First-principles data

rhombohedral NbS2H (R3m); rev-vdW-DF2; unit cell volume (hexagonal axes): 179.3 Å³; number of atoms in the cell: 12
monoclinic Cd4SSe3 (Cm); PBEsol; volume of the unit cell (16 atoms): 434.0 Å³
monoclinic SrP2 (P21/m); PBEsol; conventional cell volume: 132.4 Å³; number of atoms in the cell: 6
Al4TeSe2S (R3m); PBE+D3(BJ); volume of the unit cell (hexagonal axes, 24 atoms): 602.3 Å³